1. SnTe2 (P-3m1, no. 164): r²SCAN width of the energy window where the principal components of Re ε differ in sign 0.00 eV, C*ab 21, L* 90, color coordinate a* -1, CIELAB yellow-blue coordinate b* 21, lowest plasma energy ħω_p over all polarisations 6.06 eV
2. TiNbAlC (P-3m1): r²SCAN width of the energy window where the principal components of Re ε differ in sign 0.01 eV, C*ab 5, L* 72.1, color coordinate a* 5, CIELAB yellow-blue coordinate b* -2, lowest plasma energy ħω_p over all polarisations 1.28 eV